Computed values

With PBEsol+DMFT at 600 K, paramagnetic, we obtain for V$_{2}$AcLi$_{2}$O$_{6}$ in I4/mmm a largest instantaneous local magnetic moment along one axis from DMFT of 1.72 Bohr magnetons, a largest screened local moment along one axis from paramagnetic DMFT of 1.18 Bohr magnetons and a PM-state E$_{gap}$ (DMFT) of 0.0 eV. Calculations on Sn$_{8}$Mn$_{16}$Nb$_{7}$Ta in Fm$\bar{3}$m (double counting: fixed, bands: r2scan, kelvin: 600) with r²SCAN+DMFT at 600 K with a fixed double counting, paramagnetic yield a largest instantaneous local magnetic moment along one axis from DMFT of 2.22 Bohr magnetons. With r²SCAN+DMFT at 600 K, paramagnetic, we obtain for paramontroseite VO2 in Pnma a largest instantaneous local magnetic moment along one axis from DMFT of 1.56 Bohr magnetons, a largest screened local moment along one axis from paramagnetic DMFT of 0.69 Bohr magnetons and a paramagnetic DFT+DMFT gap of 0.0 eV. In experiments on VO2 (P21/c), the band gap is 0.7 eV (300 K).